Calculated properties

compound; space group; theory; result
Li4Zn4As3P; P-43m; RPBE; "unit cell volume 214.7 Å³; number of atoms in the cell 12"
hcp Pd; P6_3/mmc; r2SCAN; "unit cell volume 30.11 Å³; number of atoms in the cell 2"
Mg3RhAl3Si2 (magnesium rhodium aluminum silicide); P-62m; PET-MAD-S 1.6 (machine-learned potential); "unit cell volume 151.8 Å³; number of formula units Z 1"
GaY2BN4; P3m1; PBEsol; "unit cell volume 107.8 Å³; number of atoms in the cell 8"